TiAu₉ (No. 12) | r2SCAN meta-GGA | real permittivity ε′ at 633 nm: -16 | imaginary dielectric function ε2(633 nm): 32
NiHfS3 (R-3) | r²SCAN+rVV10 | density ρ: 6.02 g/cm³ | energy relative to the most stable decomposition products: 66 meV/atom | atomisation energy per atom: 5.39 eV atom⁻¹
Fe₂NiZnP (No. 123) | HSE06 hybrid DFT (remark: not the ground state) | calculated band gap Eg: 0.0 eV
Y₅SbS₅ (No. 12) | r²SCAN+rVV10 | nearest-neighbour bond length d(Y–S): 2.72 angstrom | nearest-neighbour bond length d(Y–Sb): 2.83 angstrom